With DFT-r2SCAN, we obtain for MgMnNi2C (P4/mmm) an electrons per atom (filled shells, Mn 3d) of 5.7, a band centre from the Fermi level (filled shells, Mn 3d) of -2.91 eV, an electrons per atom (filled shells, Ni 3d) of 8.8, a band centre from the Fermi level (filled shells, Ni 3d) of -2.09 eV, an electrons per atom (filled shells, C 2p) of 3.6 and a band centre from the Fermi level (filled shells, C 2p) of -5.30 eV. Calculations on the (001) surface plane of yttrium orthoaluminate (Pnma) (d_slab = 5.2 Å) with DFT-PBEsol yield a surface electron affinity of 2.07 eV. Calculations on NbGaGe (Cmcm) with DFT-r2SCAN yield a bulk modulus of 145 GPa. With r2SCAN+U, we obtain for TlAl7Cr7GeSb8O48 (C2) a formation energy of -2.17 eV per atom. With DFT-r2SCAN, we obtain for Zr4Co2In3Sn2 (Pbam) a largest atomic moment of 1.44 μB, a magnetisation of 0.00 T, a size of the spin polarisation at Fermi level of 0.00 % and a lead of parallel spins over the best other order of -80 meV per magnetic atom. Calculations on ScSbSe3 (R3m) with DFT-r2SCAN (remark: signs depend on the cell's orientation) yield a second-harmonic coefficient (d22) of 189 pm/V, a second-harmonic coefficient (d33) of -172 pm/V and a second-harmonic coefficient (d31) of 72.1 pm/V. With DFT-r2SCAN, we obtain for Ca5(O2)(PO4)3 (P63/m) a field gradient Vzz (P) of 0.49 ×10²¹ V/m² and a field gradient's asymmetry (P) of 0.35. With DFT-HSE06, we obtain for Se substituting for S (site 1 of 2) in BaCu2SnS4 (P3121) (1 in 12) (remark: doubtful: it includes the strain energy of another functional's geometry) a substitution energy of 0.12 eV. With DFT-r2SCAN, we obtain for PbGe2O6 (P-31m) a formation energy of -1.54 eV per atom. With DFT-HSE06, we obtain for Na2LiP (P63/mmc) a calculated band gap of 1.53 eV. With r2SCAN+U shifted to the HSE06 gap, we obtain for NaCr(CO3)(SO4) (P21) an onset of direct absorption at 1 per μm of 5.30 eV, a calculated onset above band gap of 0.42 eV, an onset of direct absorption at 10 per μm of 5.77 eV, a direct absorption at 589 nm of 0.00 per μm and an efficiency of an ideal solar cell 0.5 μm thick by direct absorption of 0.0 %. With DFT-r2SCAN, we obtain for CaAu3AlSn (C2/c) a permittivity at 633 nm (ε1) of -15 and a permittivity at 633 nm (ε2) of 21. Calculations on NdZnB5O10 (P21/c) with DFT-r2SCAN yield a field gradient Vzz (Zn) of 5.77 ×10²¹ V/m², a field gradient's asymmetry (Zn) of 0.30, a quadrupole coupling size (Zn) of 17.0 MHz and a highest NQR line (Zn) of 5.02 MHz. Calculations on LiMgAuSn (F-43m) with DFT-r2SCAN yield a colour CIELAB (L*) of 79, a colour CIELAB (a*) of 1, a colour CIELAB (b*) of -7 and a colour CIELAB (C*) of 7. With DFT-r2SCAN, we obtain for the (100) surface plane of pyrite-type iron diselenide (terminated by Se over Fe) a surface energy of 0.93 J/m². With r2SCAN+D3(BJ), we obtain for Pd3TeS3Se2 (Cm) (on the lattice of Pt3TeS3Se2) a lowest optical phonon at the zone centre (negative if imaginary) of 73.15 cm⁻¹.